r2SCAN gives monoclinic LiCu3Ni4O8 in C2/m a volume of the conventional unit cell (Z = 2) of 287.7 Å³. HSE06 predicts that tetragonal MgHgPb2P4 in I-4 has a volume of the conventional unit cell (16 atoms) of 423.5 Å³. r2SCAN gives monoclinic CuNi2(HPO4)2(OH)2 in P21/c a conventional cell volume (38 atoms) of 356.8 Å³. MACE-MPA-0 (machine-learned potential) predicts that tetragonal TiVNi2Ge4 in I4/mmm has a unit cell volume (16 atoms) of 219.8 Å³ and a volume per atom of 13.74 Å³. r2SCAN gives Na3FeN2 in Ia-3 a unit cell volume (Z = 16) of 1214 Å³. r2SCAN predicts that tetragonal Hf2Zr2Ir2CoNi in P-4m2 has a unit cell volume (8 atoms) of 136.2 Å³. r2SCAN predicts that triclinic Cs2BaPu3O12 in P-1 has a volume of the conventional unit cell of 326.7 Å³ and a number of atoms in the cell of 18. r2SCAN gives monoclinic SrNdScGeO6 in Pc a cell volume of 240.2 Å³ and a number of formula units Z of 2.